First-principles data

1. CuAg2 in P4/nmm: r²SCAN energy above the ground-state hull 53 meV per atom, cohesive energy 3.16 eV atom⁻¹, DOS at the Fermi level 0.27 per eV per atom, Sommerfeld parameter γ from the bare DOS at EF 1.89 mJ/(mol K²), crystal density 10.07 g/cm^3
2. skutterudite CaFe4P12: r²SCAN energy above the ground-state hull 30 meV per atom, cohesive energy 4.08 eV atom⁻¹, DOS at the Fermi level 0.43 per eV per atom, Sommerfeld parameter γ from the bare DOS at EF 17.2 mJ/(mol K²), crystal density 4.48 g/cm^3
3. Pd2In: r²SCAN reaction volume change ΔV/V0 (elements → compound) -11.7 %, enthalpy of formation -166.8 kJ/mol, E(compound) − E(competing phases) -3.9 kJ/mol
4. magnesium titanium oxide MgTi4O8 in F-43m, #216: PBEsol+DMFT γel 26.48 mJ/(mol K²)
5. ScNiGa5 intermetallic in P4/mmm, #123: r²SCAN energy above the ground-state hull 0.0 meV per atom, cohesive energy 3.73 eV atom⁻¹, DOS at the Fermi level 0.34 per eV per atom, Sommerfeld parameter γ from the bare DOS at EF 5.67 mJ/(mol K²), crystal density 6.73 g/cm^3
6. InPS2Se2 in P1, #1: r²SCAN frequency of the lowest Γ-point optical mode (negative values denote imaginary frequencies) 62.74 cm^-1, directionally averaged linear coefficient of thermal expansion (CTE) at 300 K 13.40 10⁻⁶/K, Grüneisen parameter at 300 K 0.592, CP(T = 300 K) 134.28 J/(mol K), third-law entropy at 298.15 K 200.04 J/(mol K)
7. ordered Mg0.5Cd0.5O in Cm, #8: r²SCAN S_vib(50 K) 4.6 J/(mol K), S_vib(100 K) 13.0 J/(mol K), S_vib(200 K) 29.4 J/(mol K), S_vib(298 K) 43.6 J/(mol K), S_vib(600 K) 74.2 J/(mol K), S_vib(1000 K) 98.6 J/(mol K)
8. magnesium cadmium sulfide MgCd2S3 in Immm, #71: GGA-PBEsol frequency of the lowest Γ-point optical mode (negative values denote imaginary frequencies) 77.49 cm^-1, directionally averaged linear coefficient of thermal expansion (CTE) at 300 K 16.65 10⁻⁶/K, Grüneisen parameter at 300 K 2.021, CP(T = 300 K) 145.14 J/(mol K), third-law entropy at 298.15 K 206.40 J/(mol K)